MgSnSb2Br4 [P3m1] by a calculation of effective masses (r2SCAN on HSE06+D3's structure, without spin-orbit coupling) -> ⟨mh*⟩ 0.45 m₀, m*_DOS,e 2.74 m₀, minimum directional electron effective mass 0.53 m₀, m*e along the heaviest axis 2.41 m₀, energy separation to the next conduction band at the CBM 0.78 eV, DOS effective mass md* for holes 1.24 m₀
Cs7CdBC57 [Pm], wavelength: 633, thickness: 10 by r2SCAN -> lowest principal plasma energy 0.85 eV, ωp,mid/ωp,max (principal values) 0.95, transparency bandwidth above the lowest plasmon energy 0.48 eV, 633 nm reflectivity 25 %, plasmonic figure of merit −ε′/ε″ at 633 nm 0.00, perceptual lightness L* 35
ordered InI0.5Br0.5 [Amm2] by HSE06 -> calculated minimum direct band gap 1.58 eV
ZnSiN2 [R-3m], +3% uniaxial strain along [1-100], other dimensions held by PBEsol -> energy difference ΔE with respect to the unstrained lattice 11.28 meV atom⁻¹, uniaxial normal stress (compression negative) 14.45 GPa
Sr2MoWO8 [I-4] by PBEsol -> longitudinal acoustic velocity (polycrystalline average) 4.555 km s⁻¹, speed of sound (shear waves, polycrystal) 2.430 km s⁻¹, Debye temperature ΘD from the average sound velocity 331.8 K
AlPO4 [I-4], at 8 GPa by GW (G0W0 from PBEsol) -> calculated lowest direct band-gap energy E_dir 9.728 eV
TaO2I [Cmcm] by r2SCAN -> static dielectric constant κ 84.6
HfZrSi2O8 [I-4m2], neutral O vacancy defect (site 1 of 2), 36-atom cell by PBE0@PBE -> calculated largest Eg near the Fermi energy 4.918 eV, calculated energy gap between occupied and unoccupied states 4.918 eV
GdRh3Se [Pm-3m] by r2SCAN -> maximum on-site magnetic moment 7.07 μB, magnetization 0.00 T, magnitude of the spin polarization at the Fermi level 0.0 %, energy by which FM order is favored over the best competing order -1 meV per magnetic atom
LiPdCdIn [F-43m] by r2SCAN -> line resistivity at 8 nm linewidth and 300 K (square cross-section, r2SCAN) 16.8 μΩ·cm
TaNi2 [I4/mmm] by PET-OMAD-S (machine-learned potential) -> lowest zone-center optical phonon frequency (negative if imaginary) 169.3 1/cm
L10 NiCu by PBEsol -> avg. Fermi velocity vF 2.811 10⁵ m/s, intraband plasma frequency ωp (isotropic average) 5.848 eV, ab-plane unscreened plasma frequency 6.101 eV, intraband plasma energy for polarisation parallel to the c axis 5.306 eV, orientation-averaged ρλ product 6.521 10⁻¹⁶ Ω m², basal-plane ρλ 5.816 10⁻¹⁶ Ω m²
RuCuAl4 [I422] by PET-OMAD-S (machine-learned potential) (remark: without LO-TO splitting) -> highest phonon wavenumber at q = 0 (without LO–TO splitting) 364 1/cm
AcSn2Br7 [P21/m] by r2SCAN+rVV10 -> D_calc 5.46 g/cm3, energy relative to the most stable decomposition products 57 meV atom⁻¹, atomization energy per atom 3.51 eV atom⁻¹
Pd3Cd [I4/mmm] by anisotropic Eliashberg theory in PBEsol -> anisotropic Eliashberg Tc 0.1 K
LaSi [Cmcm] by r2SCAN -> D_calc 5.35 g/cm3, atomization energy per atom 5.11 eV atom⁻¹, total DOS at the Fermi energy 0.462 per eV per atom; vs lab value: LaSi (Pnma): density = 5.43 g/cm³ (X-ray)